Simulation summary

Task: estimate the HSE06 with spin-orbit coupling, on the junction's k-mesh result for Zn4RbP3 [P4/mmm].
Answer: calculated band gap of the junction's crystal, with spin-orbit coupling 0.94 eV